[MACE-MPA-0 (machine-learned potential)] SnZn₂S₃ in P3m1: conventional cell volume (6 atoms) = 142.0 Å³, volume per atom = 23.66 Å³
[BLYP] hexagonal LaBr₃ in P6₃/m: conventional cell volume = 277.4 Å³, number of formula units Z = 2
[PET-OMat-S (machine-learned potential)] InGa₂Sb₃ in I4̄m2: conventional cell volume = 385.7 Å³, number of atoms in the cell = 12, volume per atom = 32.14 Å³
[PET-OMat-S (machine-learned potential)] Cu₂ZnSnSe₄ in Ama2: conventional cell volume (32 atoms) = 768.6 Å³
[r²SCAN+D3(BJ)] C10H10Ru in Pnma: conventional cell volume = 766.1 Å³, number of formula units Z = 4
[DFT (r2SCAN)] In3La2YGa3 in Amm2: conventional cell volume (Z = 2) = 447.9 Å³
[r²SCAN+rVV10] Ti₅Se₆ in R3̄m: conventional cell volume (hexagonal axes) = 630.6 Å³, number of atoms in the cell = 33
[DFT (PBEsol)] RhLi7 in Fm-3m: conventional cell volume (32 atoms) = 485.1 Å³